La3Pd2Sn3 (Cmcm) by DFT-r2SCAN → total spin moment per formula unit 0.00 μB